Simulation summary

Task: estimate the r²SCAN result for delafossite YCuO2 [R-3m].
Answer: unit cell volume (hexagonal axes, Z = 3) 183.8 Å³

Q: What does PBE give for orthorhombic CdHg$_2$Zn$_2$S$_5$ [Imm2]?
A: The unit cell volume is 477.0 Å³ and the number of formula units Z is 2.

Task: estimate the r²SCAN result for cubic Po$_4$S$_5$O$_3$ [P$\bar{4}$3m].
Answer: volume of the conventional unit cell 245.2 Å³ and number of formula units Z 1

Q: What does r2SCAN+D3(BJ) give for As2SeSBr2 [Pm]?
A: The unit-cell volume is 156.4 Å³ and the number of atoms in the cell is 6.

Task: estimate the r²SCAN result for triclinic AlHF$_2$ [P$\bar{1}$].
Answer: volume of the unit cell 162.4 Å³, number of formula units Z 4 and volume per atom 10.15 Å³

Task: estimate the r²SCAN result for tetragonal La$_5$Ru$_2$Bi [I4/mcm].
Answer: cell volume 969.3 Å³ and number of formula units Z 4

Q: What does r²SCAN give for triclinic Li$_4$HgO$_3$ [P$\bar{1}$]?
A: The volume of the unit cell is 83.12 Å³, the number of formula units Z is 1 and the volume per atom is 10.39 Å³.

Q: What does PBE0+SOC give for orthorhombic RbNa$_2$AgO$_2$ [Pnnm]?
A: The cell volume V (Z = 2) is 230.0 Å³.

Task: estimate the PET-OMat-S+D3(BJ) (machine-learned potential) result for tetragonal Sc$_2$InN$_3$ [I4/mmm].
Answer: unit cell volume 140.9 Å³, number of atoms in the cell 12 and volume per atom 11.74 Å³

Q: What does PBEsol give for tetragonal MgB$_2$GeN$_4$ [I$\bar{4}$2m]?
A: The unit cell volume is 135.2 Å³ and the number of formula units Z is 2.

Task: estimate the PET-OMat-S (machine-learned potential) result for monoclinic WTi$_2$VO$_8$ [C2/m].
Answer: unit-cell volume (Z = 2) 266.6 Å³

Task: estimate the PBE result for hexagonal Be$_2$YN$_2$Cl [P$\bar{6}$m2].
Answer: unit cell volume 71.26 Å³ and number of formula units Z 1

Q: What does HSE06 give for hexagonal Cu$_2$SiO$_3$ [P6/mmm]?
A: The unit cell volume (36 atoms) is 1332 Å³.

Q: What does r²SCAN give for monoclinic Zn$_3$SiGe$_2$N$_6$ [C2/m]?
A: The conventional cell volume is 221.2 Å³ and the number of formula units Z is 2.

Task: estimate the LDA result for rhombohedral SnSc$_2$Te$_4$ [R$\bar{3}$m].
Answer: unit cell volume (hexagonal axes) 607.1 Å³ and number of formula units Z 3

Q: What does PBE+D3(BJ) give for SnGeSSe3 [P3m1]?
A: The unit cell volume is 139.0 Å³ and the number of atoms in the cell is 6.

Task: estimate the r2SCAN+rVV10 result for monoclinic Cs$_4$SnF$_6$ [Cm].
Answer: conventional cell volume (Z = 2) 530.9 Å³

Q: What does r2SCAN+rVV10 give for Ba4As2Te [I-42d]?
A: The conventional cell volume (Z = 4) is 1028 Å³.

Q: What does r²SCAN give for ilmenite-type CuVO3 [R-3]?
A: The unit cell volume (hexagonal axes) is 295.8 Å³ and the number of formula units Z is 6.

Q: What does r²SCAN give for trigonal SnB$_6$ [P3m1]?
A: The conventional cell volume (56 atoms) is 637.8 Å³ and the volume per atom is 11.39 Å³.

Task: estimate the LDA result for trigonal Sb$_4$TeSe$_3$I$_4$ [P3m1].
Answer: unit cell volume 383.6 Å³ and number of formula units Z 1

Task: estimate the PBE result for hexagonal Na$_6$MnAs$_3$P [P6$_3$mc].
Answer: cell volume V 536.8 Å³, number of formula units Z 2 and volume per atom 24.40 Å³

Task: estimate the PET-MAD-S 1.6 (machine-learned potential) result for rhombohedral Al$_5$PAs$_2$Sb$_2$ [R3m].
Answer: conventional cell volume (hexagonal axes) 748.5 Å³ and number of formula units Z 3

Task: estimate the LDA result for tetragonal AgInSe$_2$.
Answer: unit cell volume (16 atoms) 426.9 Å³